| crystal | symmetry | case | method | result | experimental value |
|---|---|---|---|---|---|
| Cu2MgSiS4 | Pmn21 | - | derived from HSE06 and from r²SCAN's bands fitted to HSE06's (with spin-orbit coupling) | calculated Eg (with SOC) 3.07 eV | band gap 3.2 eV (orthorhombic) |
| K2ScReO6 | R-3m | - | r²SCAN | electronic part of the relative permittivity (εel) 4.33; wavenumber of the softest optical phonon 43 1/cm; highest optical phonon frequency for q → 0 including the nonanalytic term 911 1/cm; maximum principal refractive index n_max 2.19; largest principal Born effective charge of Sc 5.73 e | - |
| RbOH·H2O | Cmc21 | - | r²SCAN+D3 | formation energy from the elements -1.33 eV per atom | RbOH(H2O) (phase not stated): formation enthalpy -177.8 kcal/mol (298 K) |
| WReS2Se2 | P-6m2 | - | LDA | mean atomic volume 18.4 Å3/atom | - |
| YScGaN3 | P3m1 | lattice fixed to that of YScInN3 | PBE+SOC | hole effective mass mh* harmonically averaged over directions 0.605 mₑ | - |
| MgCd2Zn3O6 | Cm | Sn_Cd center (site 2 of 2), 1 out of 6 | HSE | calculated E_LUMO − E_HOMO 0.993 eV | - |
| Sn2AsPCl2 | Pm | 2D sheet, thickness 1 layer | rVV10 | cleavage energy 0.33 J m⁻² | - |
| Ti4MnAl8 | Cmmm | - | r²SCAN | mean atomic volume 15.9 Å3/atom | - |